DFT results

Crystal  Symmetry  Theory  Remark  Result
amorphous Ni60Nb31Mo9  -  r2SCAN  a learned potential made the glass  density d 9.04 g/cm³
a-S$_{0.61}$Se$_{0.26}$Ge$_{0.13}$  -  r2SCAN+rVV10  a learned potential made the glass  volumetric mass density 2.893 g/cm³; elastic modulus (E) 10.852 GPa; mean number of nearest neighbours 2.260; average bond distance 2.211 angstrom; E$_{form}$ -0.043 eV per atom
a-S$_{0.5}$Sb$_{0.31}$Se$_{0.12}$Ge$_{0.07}$  -  r2SCAN+rVV10  a learned potential made the glass  volumetric mass density 3.986 g/cm³; elastic modulus (E) 18.1 GPa; mean number of nearest neighbours 2.52; average bond distance 2.455 angstrom; E$_{form}$ -0.222 eV per atom
Zr5AgIn3  P63/mcm  r2SCAN  -  ρ$_{calc}$ 7.64 g/cm³; energy above the convex hull of competing phases 30 meV atom⁻¹; E$_{coh}$ 4.59 eV per atom; N(E$_F$) 0.94 per eV per atom
YSc3Ag4  P4/mmm  r2SCAN  -  ρ$_{calc}$ 6.502 g/cm³; ⟨d$_{NN}$⟩ 2.975 angstrom; unit-cell edge length a 4.896 angstrom; lattice parameter c 6.981 angstrom; Ag-site bond length averaged over the 14 nearest neighbours 3.207 angstrom
Ag$_2$HgP$_8$  P2$_1$/c, No. 14  r2SCAN+rVV10  -  ρ$_{calc}$ 5.06 g/cm³; E$_{coh}$ 3.23 eV per atom
Ag$_2$ZnGa  Pmm2, No. 25  r2SCAN+rVV10  -  ρ$_{calc}$ 9.15 g/cm³; energy above the convex hull of competing phases 52 meV atom⁻¹; E$_{coh}$ 2.75 eV per atom; N(E$_F$) 0.25 per eV per atom
Fe$_{0.63}$B$_{0.14}$Co$_{0.13}$W$_{0.1}$ amorphous alloy  -  r2SCAN  a learned potential made the glass  density d 9.21 g/cm³